HSE06 predicts that BaHgO2 (R-3m) has a total magnetic moment of 0.00 μB per formula unit.

r2SCAN+rVV10 predicts that Cs4Mg3F10 (No. 139) has a total magnetic moment of 0.00 μB per formula unit.

PBE predicts that V3ReS8 (No. 25) (remark: another spin order may be lower) has a total magnetic moment of 1.45 μB per formula unit.

PBE predicts that cupric dichromate (CuCr2O7) (No. 15) has a total magnetic moment of 0.00 μB per formula unit.

r2SCAN predicts that Lu2O2Te (Amm2) has a total magnetic moment of 0.00 μB per formula unit.

r2SCAN gives CuVGe2O6 (No. 15) a total magnetic moment of 0.00 μB per formula unit.

r2SCAN gives Nb2GeB2 (No. 166) a total magnetic moment of 0.00 μB per formula unit.

PBE predicts that AgSeS3 (No. 5) has a total magnetic moment of 0.00 μB per formula unit.

r2SCAN predicts that AcPd2Al3 (No. 63) has a total magnetic moment of 0.00 μB per formula unit.

PBE predicts that Co10AgPd3 (No. 6) (remark: another spin order may be lower) has a total magnetic moment of 18.09 μB per formula unit.

r2SCAN gives Ba3MgMn6Cu2As6Te2 (No. 44) a total magnetic moment of 0.01 μB per formula unit.

r2SCAN gives Mn4SiO10 (No. 113) a total magnetic moment of 0.00 μB per formula unit.

r2SCAN predicts that Cu2BeSiS4 (I-42m) has a total magnetic moment of 0.00 μB per formula unit.

r2SCAN gives Li3In17N18 (Pm) a total magnetic moment of 0.00 μB per formula unit.

AM05 gives Fe4Co3Mn (No. 123) (remark: another spin order may be lower) a total magnetic moment of 16.27 μB per formula unit.

r2SCAN gives In3SiO6 (No. 36) a total magnetic moment of 0.00 μB per formula unit.

LDA predicts that Ba2ZrMoO6 (No. 225) has a total magnetic moment of 0.00 μB per formula unit.

r2SCAN gives Fe3Al2Si3O12 (Ia-3d) a total magnetic moment of 4.0 μB per formula unit.

r2SCAN+rVV10 predicts that MgCuP (No. 216) has a total magnetic moment of 0.00 μB per formula unit.

r2SCAN predicts that LuPtSi (No. 109) has a total magnetic moment of 0.00 μB per formula unit.

r2SCAN gives W3B2 (Fddd) a total magnetic moment of 0.00 μB per formula unit.

HSE06 gives SrPb3Ti4O12 (I4mm) a total magnetic moment of 0.00 μB per formula unit.

r2SCAN gives Li2O (Pnma) a total magnetic moment of 0.00 μB per formula unit.

r2SCAN+rVV10 gives SnC (P21/m) a total magnetic moment of 0.0 μB per formula unit.

r2SCAN+rVV10 predicts that C17F4 (No. 156) has a total magnetic moment of 0.00 μB per formula unit.

r2SCAN gives Cs2CuCrO4 (Cmc21) (remark: another spin order may be lower) a total magnetic moment of 1.00 μB per formula unit.

r2SCAN+rVV10 predicts that Ra9Hg2Se9 (No. 63) has a total magnetic moment of 0.00 μB per formula unit.

r2SCAN predicts that Nb8AlCo3Mo4 (No. 221) (remark: another spin order may be lower) has a total magnetic moment of 3.57 μB per formula unit.

r2SCAN gives PrMgTl (No. 189) (remark: 4f moments left out) a total magnetic moment of 0.00 μB per formula unit.

r2SCAN predicts that Ag6TiF12 (No. 148) has a total magnetic moment of 2.00 μB per formula unit.

r2SCAN gives Y2Rh3Ga (No. 166) a total magnetic moment of 0.00 μB per formula unit.

vdW-DF2 gives Na2IrO3 (C2/m) a total magnetic moment of 1.00 μB per formula unit.